With hybrid DFT (HSE06), we obtain for YSI in Pmmn a calculated electronic band gap of 3.46 eV.

With r2SCAN+U, we obtain for CoTiTaO6 in P4_2nm, tetragonal an average Bader charge of Co of 1.60 e, an average Bader charge of Ti of 2.42 e, an average Bader charge of Ta of 3.05 e and an average Bader charge of O of -1.18 e.

Calculations on Ca7NiIr2O12 in R32, rhombohedral (temperature: 300 K) with r2SCAN+U yield a κ_lat (a axis) of 1.7 W m⁻¹ K⁻¹, a b-axis lattice thermal conductivity of 1.7 W m⁻¹ K⁻¹ and a κph ∥ c of 2.6 W m⁻¹ K⁻¹.

Calculations on CdZn3S4 in I-42m with HSE06+D3 yield a magnetic moment per atom of 0.00 μB/atom.